Computed values

vdW-DF3-opt2 run on rock-salt MgS finished: cell volume (Z = 4) = 140.4 Å³